Simulation summary

According to r2SCAN+rVV10, rhombohedral InLuSe₂ (space group R-3m, no. 166) has a net magnetic moment of 0.00 μB/formula unit.
At the r2SCAN level, K2Ge2S5·H2O (space group P1) shows a net magnetic moment of 0.00 μB/formula unit.
According to r2SCAN, orthorhombic FeSiTi (space group Pnma, no. 62) has a net magnetic moment of 1.99 μB/formula unit.
At the r2SCAN level, tetragonal In₂LaPd₄ (space group I4/mmm, no. 139) shows a net magnetic moment of 0.00 μB/formula unit.
At the r2SCAN level, Lu3GaGe (space group Pmc21) shows a net magnetic moment of 0.00 μB/formula unit.
At the r2SCAN level, monoclinic CuO₃Ti (space group P2₁/c, no. 14) (remark: the magnetic order is undecided) shows a net magnetic moment of 1.0 μB/formula unit.
At the r2SCAN level, Nb3Rh11Cu4 (space group Cmmm) shows a net magnetic moment of 0.00 μB/formula unit.
According to rev-vdW-DF2, monoclinic HfTe₈VZr₂ (space group C2/m, no. 12) (remark: another spin order may be lower) has a net magnetic moment of 1.37 μB/formula unit.
According to r2SCAN+rVV10, cubic GaHf₃N₄ (space group Pm-3m, no. 221) has a net magnetic moment of 0.00 μB/formula unit.
At the r2SCAN+rVV10 level, monoclinic Cr₃Te₄ shows a net magnetic moment of 10.00 μB/formula unit.
According to r2SCAN, Ba2GaAlH9F (space group R3) has a net magnetic moment of 0.00 μB/formula unit.
At the r2SCAN+U level, FrFeSn2O6 (space group P2/m) shows a net magnetic moment of 0.00 μB/formula unit.